Calculated properties

YZr4O9 (P1, No. 1) by GW (G0W0@r2SCAN) → absolute energy difference between the majority- and minority-spin VBMs 4.45 eV, magnitude of the conduction-band-edge exchange splitting 0.00 eV, VBM quasiparticle weight Z 0.73, spectral weight of the quasiparticle peak at the CBM 0.76